With r2SCAN+rVV10, we obtain for ordered Mg0.5Cd0.5Te in #38 a density of states effective mass for electrons of 0.19 m0, a 300 K effective density of conduction-band states NC of 2e+18 cm⁻³, a splitting between the lowest and second-lowest conduction bands of 0.38 eV, a hole effective mass of 0.72 m0, a hole DOS mass mdh of 1.1 m0 and an effective density of states in the valence band at 300 K of 2.8e+19 cm⁻³.
Calculations on P substituting for N (P_N) (next to 4 Sc and 2 Y) in Y2Sc5AlN8 in #12 (1-in-16 replacement) with MACE-MPA-0 (machine-learned potential) yield an energy of substitution of 2.9 eV.